Within DFT-r2SCAN, trigonal Ba3BiHf2O9 (space group P-3m1) is found to have a bulk elastic modulus of 149 GPa.
Within DFT-r2SCAN, bismutocolumbite (BiNbO4) is found to have a bulk elastic modulus of 88 GPa.
Within DFT-r2SCAN, tetragonal NbNi2 (space group I4/mmm) is found to have a bulk elastic modulus of 218 GPa.
Within r2SCAN+rVV10, triclinic C11H18CdO10 (space group P-1) is found to have a bulk elastic modulus of 22 GPa.